Simulation summary

[GGA-PBEsol] orthorhombic Y₂WN₄ (space group Fddd): bulk modulus = 140 GPa
[r²SCAN] rhombohedral Pd₄In₃ (space group R-3): modulus of rigidity (G) = 20.4 GPa, Young modulus = 58.2 GPa, Poisson ratio = 0.42, crystal density = 10.7 g/cm3, hydrostatic bulk modulus = 126 GPa, universal elastic anisotropy (A_U) = 19
[HSE] 4H-silicon carbide (space group P6₃mc), vacancy–Mg defect pair (Vac_Si–Mg_Si) (remark: Mg_Si–v_Si(0) can rearrange into a lower defect; Mg_Si–v_Si can rearrange into a lower defect; another spin is within 0.1 eV): defect magnetic moment μ in the q = 0 state = 0 μ_B
[GGA-PBEsol] PuSe2 (space group P4/nmm), +0.5% biaxial strain in the (001) plane: net magnetization = 1.65 Bohr magnetons per atom
[r²SCAN+rVV10 with HSE06 band edges] trigonal Mg₂Ga₂SeS₄ (space group P-3m1), F dopant on a Se site (F_Se), Δμ at the growth limit of lowest defect ΔH_f: formation energy (charge +1, Fermi level at VBM) = -0.16 eV, formation energy (charge 0, Fermi level at VBM) = 1.14 eV
[r²SCAN] orthorhombic zinc sulphate (ZnSO₄) (space group Pnma), (1 1 0) surface plane, terminated by O over O and O: outward relaxation of surface O atoms relative to the slab center = 0.01 Å
[r²SCAN] rhombohedral Ca₃Ta₃WN₈ (space group R-3m): free-carrier plasma energy without interband screening = 3.92 eV, minimum unscreened ħω_p over polarizations = 2.64 eV, lowest bulk plasmon energy = 14.18 eV, solar energy absorption of an opaque layer = 59 %, fraction of daylight transmitted by a 10-nm-thick film = 61 %, spectral extent of optical hyperbolicity = 0.16 eV
[r²SCAN] tetragonal FePt₈ (space group I4/mmm): Fe magnetic moment = 3.58 μ_B
[r²SCAN+rVV10 shifted to the HSE06 gap] orthorhombic NaCl·H₂O (space group Pmma): long-wavelength limit of the optical refractive index n_∞ = 1.52, electronic contribution to the dielectric constant = 2.32, index of refraction at 589 nm = 1.54, long-wavelength birefringence = 0.057, optical anisotropy Δn (589 nm) = 0.060, constringence = 55
[r²SCAN] BiInF6 (space group R-3): C13 = 14.28 GPa, C33 = 47.38 GPa, C44 = 28.42 GPa, ν_VRH = 0.059, polycrystalline longitudinal elastic wave velocity v_l = 2.305 km/s, S-wave velocity of the polycrystalline material = 1.578 km/s
[HISS] hexagonal Ba₅Mg (space group P-62m): electronic DOS in a window of about ±0.2 eV centered on the Fermi energy = 1.060 states/eV per atom, Hill-averaged shear modulus G_H = 2.61 GPa, aggregate Young's modulus Y (VRH) = 7.12 GPa, energy per atom referenced to the C2/m structure = 61.73 meV atom⁻¹, ν_VRH = 0.361
[r²SCAN with HSE06 band edges] Sr2O(CN2) (space group R-3m), Mn on Sr's site: number of singly occupied orbitals in the +2 charge state = 3, number of singly occupied orbitals in the +1 charge state = 4, number of singly occupied orbitals in the 0 charge state = 5, number of singly occupied orbitals in the -1 charge state = 4, number of singly occupied orbitals in the -3 charge state = 4